r2SCAN run on tetragonal yttrium orthoniobate finished: conventional cell volume (Z = 4) = 296.8 Å³, volume per atom = 12.36 Å³